Calculations on triclinic C<sub>10</sub>H<sub>6</sub>CuN<sub>6</sub>O<sub>8</sub> [No. 2] with r2SCAN+rVV10 shifted to the HSE06 gap yield an E<sub>onset</sub> (direct absorption, α = 1/μm) of 4.09 eV, a calculated absorption onset energy minus bandgap of 0.40 eV, an E<sub>onset</sub> (direct absorption, α = 10/μm) of 4.70 eV, a direct absorption coefficient at 589 nm of 0.00 per μm and a limiting efficiency of a 0.5-micrometre-thick solar cell based on the direct absorption spectrum of 0.0 %.
With PET-OMat-S (machine-learned potential), we obtain for orthorhombic BaCoRhAsP [No. 21] (2/2 SL) a heat of formation of -0.8 eV atom⁻¹.
With r2SCAN+rVV10 with HSE06 band edges, we obtain for R3m MoS2(0001) on R-3m AgScO2(11-20), fit 2 a valence band offset E<sub>v</sub>(MoS<sub>2</sub>) − E<sub>v</sub>(AgScO<sub>2</sub>) of 0.00570 eV and a conduction band offset E<sub>c</sub>(MoS<sub>2</sub>) − E<sub>c</sub>(AgScO<sub>2</sub>) of -2.11 eV.
With r²SCAN, we obtain for Sc2RuIrGa4 [Amm2] a heat of formation of -0.7 eV atom⁻¹.